Simulation summary

Crystal; Symmetry; Case; Functional; Remark; Result
MgPt2Sn2; C2/m, No. 12; -; r2SCAN meta-GGA; -; "reflectance at 450 nm 52 %; reflectance at 550 nm 54 %; reflectance at 633 nm 53 %; reflectance at 650 nm 53 %"
Chevrel-phase AgMo6Se8; -; -; r2SCAN meta-GGA; -; single-crystal elastic constant C15 -1.0 GPa
La2ScAlO; P4/mmm, No. 123; -; r2SCAN meta-GGA; -; "Re εr at 633 nm wavelength 1.6; imaginary part of the dielectric function at 633 nm 19"
(H3S)(BF4); P-1; -; r2SCAN+rVV10; -; energy offset between the first and second valence bands 0.01 eV
monoclinic arsenic triselenide; P2_1/c, No. 14; Sn on the As site; the study of a defect (r2SCAN+rVV10, against HSE06's band edges); -; energy of formation of the defect with the Fermi energy at the gap centre, in the growth limit that favours it 0.76 eV
RhPb2; Fddd, No. 70; lattice fixed to that of RhIn2; DFT (PBEsol); -; electronic density of states near the Fermi level (within about 0.4 eV) 0.500 states/eV per atom
SrRuIrGa2; I-4m2, No. 119; -; r2SCAN meta-GGA; -; "interband ε2 at 3 eV 12; interband ε2 at 5 eV 6.0"
Zr4Nb3; P2_1/m, No. 11; -; r2SCAN meta-GGA; -; "Re εr at 633 nm wavelength -6.9; imaginary part of the dielectric function at 633 nm 15"
Mg4CdTe5; P3m1, No. 156; -; r2SCAN and r2SCAN+rVV10; -; "ordinary refractive index 2.316; refractive index nc (E ∥ c) 2.319"
Mn3Zn; R-3m; -; PET-OMat-S (machine-learned potential); -; mean atomic volume 11.7 Å³/atom
LaGaSn; Cc; -; r2SCAN meta-GGA; -; mean atomic volume 26.9 Å³/atom
Np4PuS10; I4/m; -; r2SCAN meta-GGA; -; "Np magnetic moment 2.95 Bohr magnetons; Pu magnetic moment 4.16 Bohr magnetons"
Eu2Si; Pnma, No. 62; europium-151 Mössbauer spectra; r2SCAN meta-GGA; -; ⟨δ⟩ relative to EuF3 -6.9 mm/s
ZrGaSb; Fdd2; -; r2SCAN meta-GGA; -; "N_4d(EF) of Zr in states/(eV·Zr atom) 0.57; N_4s(EF) of Ga in states/(eV·Ga atom) 0.027; N_4p(EF) of Ga in states/(eV·Ga atom) 0.13; N_5s(EF) of Sb in states/(eV·Sb atom) 0.011; N_5p(EF) of Sb in states/(eV·Sb atom) 0.15"
YRh2Si2; I4/mmm, No. 139; -; the RPA on formation and cohesion (on r2SCAN's orbitals); -; "cohesive energy in the random-phase approximation 6.01 eV per atom; formation energy in the random phase approximation -1.109 eV per atom"
melt-quenched amorphous 50.6ZnO·23.5In2O3·25.9SnO2; -; -; r2SCAN+rVV10; a learned potential made the glass; material density 6.50 g/cc